{"formula": "hexagonal GaInO3", "sg": "P63/mmc, #194", "xc": "PBEsol", "volume of the unit cell [Å³]": 115.8, "number of atoms in the cell": 10}
{"formula": "Al3InP3Sb", "sg": "Pmm2, #25", "xc": "PET-OMAD-S (machine-learned potential)", "volume of the unit cell [Å³]": 188.6, "number of formula units Z": 1}